According to r²SCAN, Ta5B2As in I4/mcm, no. 140 has an electric field gradient Vzz at B of 0.72 ×10²¹ V/m², a quadrupole asymmetry parameter for boron of 0.25, a magnitude of the B quadrupole coupling constant of 0.711 MHz, a highest pure quadrupole resonance frequency of boron of 0.359 MHz, an electric field gradient Vzz at As of 7.04 ×10²¹ V/m² and a quadrupole asymmetry parameter for arsenic of 0.00.

According to r²SCAN, the interface between ScSn2 and AlGaAs2(001) has a γ_int of 0.04 J m⁻².

At the r²SCAN level, a neutral Ir vacancy (V_Ir) (11-fold site) in IrZr in P21/m, no. 11 (Ir-rich limit, 32-atom supercell) shows a formation energy E_f of 2.5 eV.

At the r²SCAN level, WYO4Br in P-1, no. 2 shows a bulk modulus of 54 GPa.